DFT results

With r²SCAN, we obtain for Co2 In4 Zr5 [Pbam, #55] a ħω_p of 1.82 eV, a root mean square (RMS) electron velocity on the Fermi surface of 2.96 ×10⁵ m/s, a resistivity–mean free path product (ρλ) of 48.5 ×10⁻¹⁶ Ω m², a minimum plasma frequency of 0.88 eV, an ω<sub>p</sub>,max of 2.73 eV and a best-axis ρλ of 23.1 ×10⁻¹⁶ Ω m². Calculations on Cd1 Ni4 Pr1 [F-43m, #216] with r²SCAN yield a ħω_p of 3.16 eV, a root mean square (RMS) electron velocity on the Fermi surface of 3.59 ×10⁵ m/s, a resistivity–mean free path product (ρλ) of 18.4 ×10⁻¹⁶ Ω m² and a transport spin polarisation of -30 %. Calculations on Mg8Sn [I4/mmm] with r²SCAN yield a ħω_p of 6.59 eV, a root mean square (RMS) electron velocity on the Fermi surface of 9.93 ×10⁵ m/s, a resistivity–mean free path product (ρλ) of 11.9 ×10⁻¹⁶ Ω m², a minimum plasma frequency of 6.40 eV, an ω<sub>p</sub>,max of 6.96 eV and a best-axis ρλ of 10.9 ×10⁻¹⁶ Ω m². With r²SCAN, we obtain for Au2 La1 Si2 [I4/mmm, #139] a ħω_p of 4.85 eV, a root mean square (RMS) electron velocity on the Fermi surface of 8.16 ×10⁵ m/s, a resistivity–mean free path product (ρλ) of 17.5 ×10⁻¹⁶ Ω m², a minimum plasma frequency of 4.74 eV, an ω<sub>p</sub>,max of 4.90 eV and a best-axis ρλ of 16.3 ×10⁻¹⁶ Ω m². Calculations on Ge2 Sn1 Zr5 [I4/mcm, #140] with r²SCAN yield a ħω_p of 2.29 eV, a root mean square (RMS) electron velocity on the Fermi surface of 2.15 ×10⁵ m/s, a resistivity–mean free path product (ρλ) of 21.8 ×10⁻¹⁶ Ω m², a minimum plasma frequency of 1.90 eV, an ω<sub>p</sub>,max of 2.47 eV and a best-axis ρλ of 19.7 ×10⁻¹⁶ Ω m². Calculations on Al2 Au1 Ba1 [R-3m, #166] with r²SCAN yield a ħω_p of 4.15 eV, a root mean square (RMS) electron velocity on the Fermi surface of 6.42 ×10⁵ m/s, a resistivity–mean free path product (ρλ) of 20.2 ×10⁻¹⁶ Ω m², a minimum plasma frequency of 2.80 eV, an ω<sub>p</sub>,max of 4.67 eV and a best-axis ρλ of 16.6 ×10⁻¹⁶ Ω m². With r²SCAN, we obtain for Y6Al3S14 [P3] a ħω_p of 0.69 eV, a root mean square (RMS) electron velocity on the Fermi surface of 1.18 ×10⁵ m/s, a resistivity–mean free path product (ρλ) of 141 ×10⁻¹⁶ Ω m², a minimum plasma frequency of 0.26 eV, an ω<sub>p</sub>,max of 0.83 eV and a best-axis ρλ of 102 ×10⁻¹⁶ Ω m². With r²SCAN, we obtain for Ag1 Ir1 Zn2 [P4/mmm, #123] a ħω_p of 6.52 eV, a root mean square (RMS) electron velocity on the Fermi surface of 9.65 ×10⁵ m/s, a resistivity–mean free path product (ρλ) of 11.3 ×10⁻¹⁶ Ω m², a minimum plasma frequency of 6.20 eV, an ω<sub>p</sub>,max of 7.10 eV and a best-axis ρλ of 9.68 ×10⁻¹⁶ Ω m². With r²SCAN, we obtain for Sc4RhAl [F-43m] a ħω_p of 1.03 eV, a root mean square (RMS) electron velocity on the Fermi surface of 1.06 ×10⁵ m/s and a resistivity–mean free path product (ρλ) of 57.5 ×10⁻¹⁶ Ω m². With r²SCAN, we obtain for Ru2VGe [Fm-3m] a ħω_p of 2.54 eV, a root mean square (RMS) electron velocity on the Fermi surface of 2.20 ×10⁵ m/s, a resistivity–mean free path product (ρλ) of 17.9 ×10⁻¹⁶ Ω m² and a transport spin polarisation of 94 %. With r²SCAN, we obtain for Pd7 Sb2 Sc1 [I4/mmm, #139] a ħω_p of 4.10 eV, a root mean square (RMS) electron velocity on the Fermi surface of 6.52 ×10⁵ m/s, a resistivity–mean free path product (ρλ) of 21.3 ×10⁻¹⁶ Ω m², a minimum plasma frequency of 3.95 eV, an ω<sub>p</sub>,max of 4.38 eV and a best-axis ρλ of 19.9 ×10⁻¹⁶ Ω m². With r²SCAN, we obtain for Ba4 Mg1 O12 Sb3 [Im-3m, #229] a ħω_p of 2.50 eV, a root mean square (RMS) electron velocity on the Fermi surface of 6.92 ×10⁵ m/s and a resistivity–mean free path product (ρλ) of 54.5 ×10⁻¹⁶ Ω m². Calculations on Ag2 Au2 Pd2 Pt1 [C2/m, #12] with r²SCAN yield a ħω_p of 4.16 eV, a root mean square (RMS) electron velocity on the Fermi surface of 4.81 ×10⁵ m/s, a resistivity–mean free path product (ρλ) of 17.1 ×10⁻¹⁶ Ω m², a minimum plasma frequency of 3.84 eV, an ω<sub>p</sub>,max of 4.51 eV and a best-axis ρλ of 14.9 ×10⁻¹⁶ Ω m². Calculations on Ga1 Mg1 Pd6 [Cmmm, #65] with r²SCAN yield a ħω_p of 4.45 eV, a root mean square (RMS) electron velocity on the Fermi surface of 4.50 ×10⁵ m/s, a resistivity–mean free path product (ρλ) of 12.7 ×10⁻¹⁶ Ω m², a minimum plasma frequency of 3.79 eV, an ω<sub>p</sub>,max of 5.05 eV and a best-axis ρλ of 9.93 ×10⁻¹⁶ Ω m². Calculations on Au6 Ca1 Mg1 [Pmm2, #25] with r²SCAN yield a ħω_p of 6.29 eV, a root mean square (RMS) electron velocity on the Fermi surface of 10.1 ×10⁵ m/s, a resistivity–mean free path product (ρλ) of 13.1 ×10⁻¹⁶ Ω m², a minimum plasma frequency of 5.82 eV, an ω<sub>p</sub>,max of 6.73 eV and a best-axis ρλ of 12.0 ×10⁻¹⁶ Ω m². With r²SCAN, we obtain for Ir2 La1 P1 [Cmcm, #63] a ħω_p of 3.28 eV, a root mean square (RMS) electron velocity on the Fermi surface of 4.88 ×10⁵ m/s, a resistivity–mean free path product (ρλ) of 23.4 ×10⁻¹⁶ Ω m², a minimum plasma frequency of 2.49 eV, an ω<sub>p</sub>,max of 4.34 eV and a best-axis ρλ of 14.2 ×10⁻¹⁶ Ω m². Calculations on Mg5Ni [C2/m] with r²SCAN yield a ħω_p of 5.37 eV, a root mean square (RMS) electron velocity on the Fermi surface of 7.98 ×10⁵ m/s, a resistivity–mean free path product (ρλ) of 14.4 ×10⁻¹⁶ Ω m², a minimum plasma frequency of 5.22 eV, an ω<sub>p</sub>,max of 5.64 eV and a best-axis ρλ of 14.0 ×10⁻¹⁶ Ω m². Calculations on La2 Pd5 Zn3 [Ibam, #72] with r²SCAN yield a ħω_p of 3.04 eV, a root mean square (RMS) electron velocity on the Fermi surface of 3.79 ×10⁵ m/s, a resistivity–mean free path product (ρλ) of 21.9 ×10⁻¹⁶ Ω m², a minimum plasma frequency of 2.50 eV, an ω<sub>p</sub>,max of 3.49 eV and a best-axis ρλ of 18.3 ×10⁻¹⁶ Ω m². Calculations on Li<sub>3</sub>CmBi<sub>2</sub> [P-3m1, #164] with r²SCAN yield a ħω_p of 0.86 eV, a root mean square (RMS) electron velocity on the Fermi surface of 4.45 ×10⁵ m/s, a resistivity–mean free path product (ρλ) of 320 ×10⁻¹⁶ Ω m², a minimum plasma frequency of 0.78 eV, an ω<sub>p</sub>,max of 1.01 eV and a best-axis ρλ of 283 ×10⁻¹⁶ Ω m². With r²SCAN, we obtain for P2 Pd3 Y1 [C2/m, #12] a ħω_p of 2.22 eV, a root mean square (RMS) electron velocity on the Fermi surface of 3.03 ×10⁵ m/s, a resistivity–mean free path product (ρλ) of 33.5 ×10⁻¹⁶ Ω m², a minimum plasma frequency of 1.79 eV, an ω<sub>p</sub>,max of 2.55 eV and a best-axis ρλ of 28.0 ×10⁻¹⁶ Ω m². With r²SCAN, we obtain for Al12 Mg16 Rh1 [R3m, #160] a ħω_p of 3.50 eV, a root mean square (RMS) electron velocity on the Fermi surface of 5.15 ×10⁵ m/s, a resistivity–mean free path product (ρλ) of 22.6 ×10⁻¹⁶ Ω m², a minimum plasma frequency of 3.38 eV, an ω<sub>p</sub>,max of 3.55 eV and a best-axis ρλ of 22.5 ×10⁻¹⁶ Ω m². With r²SCAN, we obtain for Mn3 Sb2 Ti2 [R3m, #160] a ħω_p of 2.16 eV, a root mean square (RMS) electron velocity on the Fermi surface of 2.32 ×10⁵ m/s, a resistivity–mean free path product (ρλ) of 29.2 ×10⁻¹⁶ Ω m², a minimum plasma frequency of 1.89 eV, an ω<sub>p</sub>,max of 2.28 eV and a best-axis ρλ of 25.0 ×10⁻¹⁶ Ω m². With r²SCAN, we obtain for Ga2 Pd1 [Cmce, #64] a ħω_p of 6.31 eV, a root mean square (RMS) electron velocity on the Fermi surface of 8.80 ×10⁵ m/s, a resistivity–mean free path product (ρλ) of 11.3 ×10⁻¹⁶ Ω m², a minimum plasma frequency of 4.69 eV, an ω<sub>p</sub>,max of 7.04 eV and a best-axis ρλ of 9.50 ×10⁻¹⁶ Ω m². With r²SCAN, we obtain for Ir1 Ni1 Si2 Y1 [I-4m2, #119] a ħω_p of 3.89 eV, a root mean square (RMS) electron velocity on the Fermi surface of 5.61 ×10⁵ m/s, a resistivity–mean free path product (ρλ) of 19.3 ×10⁻¹⁶ Ω m², a minimum plasma frequency of 3.49 eV, an ω<sub>p</sub>,max of 4.58 eV and a best-axis ρλ of 14.7 ×10⁻¹⁶ Ω m².